Computed values

Task: estimate the r2SCAN meta-GGA result for Pb3ZnCa5 [P63/mcm].
Answer: number of 3d electrons per zinc atom in filled states 10, occupied Zn 3d band center relative to the Fermi level -7.34 eV, number of 6s electrons per lead atom in filled states 1.8, occupied Pb 6s band center relative to the Fermi level -8.30 eV, number of 6p electrons per lead atom in filled states 4.0 and occupied Pb 6p band center relative to the Fermi level -1.33 eV

Task: estimate the r2SCAN meta-GGA result for Ga2Ag3La [C2/m].
Answer: number of 4s electrons per gallium atom in filled states 1.3, occupied Ga 4s band center relative to the Fermi level -6.51 eV, number of 4p electrons per gallium atom in filled states 2.5 and occupied Ga 4p band center relative to the Fermi level -2.41 eV

Q: What does r2SCAN meta-GGA give for In9Pt4Sc11 [Cmmm]?
A: The number of 3d electrons per scandium atom in filled states is 1.8, the occupied Sc 3d band center relative to the Fermi level is -2.08 eV, the number of 5d electrons per platinum atom in filled states is 8.9, the occupied Pt 5d band center relative to the Fermi level is -3.92 eV, the number of 5s electrons per indium atom in filled states is 1.2 and the occupied In 5s band center relative to the Fermi level is -6.06 eV.

Q: What does r2SCAN+rVV10 give for C20H20F4N8O10 [P-1]?
A: The number of 2p electrons per carbon atom in filled states is 2.2, the occupied C 2p band centre relative to the VBM is -5.79 eV, the number of 1s electrons per hydrogen atom in filled states is 0.6, the occupied H 1s band centre relative to the VBM is -6.21 eV, the number of 2p electrons per oxygen atom in filled states is 4.6 and the occupied O 2p band centre relative to the VBM is -3.38 eV.

Q: What does r2SCAN meta-GGA give for Ca6GeO8 [Fm-3m]?
A: The number of 4s electrons per germanium atom in filled states is 0.7, the occupied Ge 4s band centre relative to the VBM is -6.30 eV, the number of 4p electrons per germanium atom in filled states is 1.0, the occupied Ge 4p band centre relative to the VBM is -3.24 eV, the number of 2p electrons per oxygen atom in filled states is 5.3 and the occupied O 2p band centre relative to the VBM is -1.22 eV.

Task: estimate the r2SCAN meta-GGA result for SnIrBa4 [C2/c].
Answer: number of 5p electrons per barium atom in filled states 6.0, occupied Ba 5p band center relative to the Fermi level -14.24 eV, number of 5d electrons per iridium atom in filled states 8.8, occupied Ir 5d band center relative to the Fermi level -2.05 eV, number of 5s electrons per tin atom in filled states 1.7 and occupied Sn 5s band center relative to the Fermi level -6.58 eV

Q: What does r2SCAN meta-GGA give for Cu2BaSiSeS3 [P1]?
A: The number of 5p electrons per barium atom in filled states is 6.0, the occupied Ba 5p band centre relative to the VBM is -13.11 eV, the number of 3d electrons per copper atom in filled states is 9.8, the occupied Cu 3d band centre relative to the VBM is -1.72 eV, the number of 3p electrons per silicon atom in filled states is 2.2 and the number of 4p electrons per selenium atom in filled states is 4.9.

Task: estimate the r2SCAN meta-GGA result for ZnCa2AsP [Cmc21].
Answer: number of 3p electrons per phosphorus atom in filled states 4.9 and occupied P 3p band centre relative to the VBM -2.02 eV

Q: What does r2SCAN+rVV10 give for HgH2S [C2/m]?
A: The number of 5d electrons per mercury atom in filled states is 10, the occupied Hg 5d band centre relative to the VBM is -5.62 eV, the number of 1s electrons per hydrogen atom in filled states is 0.6, the occupied H 1s band centre relative to the VBM is -6.07 eV, the number of 3p electrons per sulfur atom in filled states is 4.5 and the occupied S 3p band centre relative to the VBM is -3.68 eV.

Q: What does r2SCAN meta-GGA give for Mg4In5Bi2 [P-1]?
A: The number of 5s electrons per indium atom in filled states is 1.4, the occupied In 5s band center relative to the Fermi level is -5.17 eV, the number of 5p electrons per indium atom in filled states is 2.3, the occupied In 5p band center relative to the Fermi level is -3.12 eV, the number of 6s electrons per bismuth atom in filled states is 1.9 and the occupied Bi 6s band center relative to the Fermi level is -10.86 eV.

Task: estimate the r2SCAN meta-GGA result for SrPd2As2 [I4/mmm].
Answer: number of 4d electrons per palladium atom in filled states 9.3, occupied Pd 4d band center relative to the Fermi level -3.21 eV, number of 4s electrons per arsenic atom in filled states 1.7, occupied As 4s band center relative to the Fermi level -11.55 eV, number of 4p electrons per arsenic atom in filled states 3.8 and occupied As 4p band center relative to the Fermi level -3.85 eV

Q: What does r2SCAN meta-GGA give for Y3IrAg2In3 [P-62m]?
A: The number of 4d electrons per yttrium atom in filled states is 2.0, the occupied Y 4d band center relative to the Fermi level is -2.08 eV, the number of 5d electrons per iridium atom in filled states is 8.1, the occupied Ir 5d band center relative to the Fermi level is -2.29 eV, the number of 4d electrons per silver atom in filled states is 9.7 and the occupied Ag 4d band center relative to the Fermi level is -5.35 eV.

Q: What does r2SCAN+U give for NiLa2GeO6 [C2/m]?
A: The number of 4s electrons per germanium atom in filled states is 0.6, the occupied Ge 4s band centre relative to the VBM is -7.74 eV, the number of 4p electrons per germanium atom in filled states is 0.9, the occupied Ge 4p band centre relative to the VBM is -4.82 eV, the number of 2p electrons per oxygen atom in filled states is 4.9 and the occupied O 2p band centre relative to the VBM is -2.48 eV.

Task: estimate the r2SCAN+rVV10 result for HgF [I4/mmm].
Answer: number of 5d electrons per mercury atom in filled states 9.9, occupied Hg 5d band centre relative to the VBM -4.96 eV, number of 2p electrons per fluorine atom in filled states 5.7 and occupied F 2p band centre relative to the VBM -3.29 eV

Q: What does r2SCAN meta-GGA give for FeTaLiGe [F-43m]?
A: The number of 4p electrons per germanium atom in filled states is 3.3 and the occupied Ge 4p band centre relative to the VBM is -3.73 eV.

Task: estimate the r2SCAN meta-GGA result for GaRh2Mg3Y3 [P-62m].
Answer: number of 4p electrons per gallium atom in filled states 3.4 and occupied Ga 4p band center relative to the Fermi level -2.16 eV